Computed values

tetragonal TaVPd2Al2 intermetallic in P-4m2 by vdW-DF-C09 => V/N 17.3 A^3/atom
PbSeO3 in P21/m, holes by r2SCAN + SOC => 900 K Seebeck coefficient when doped to 1e+18 carriers per cubic centimeter 733 μV K⁻¹, 900 K Seebeck coefficient when doped to 1e+19 carriers per cubic centimeter 535 μV K⁻¹, 900 K Seebeck coefficient when doped to 1e+20 carriers per cubic centimeter 337 μV K⁻¹, 900 K Seebeck coefficient when doped to 1e+21 carriers per cubic centimeter 150 μV K⁻¹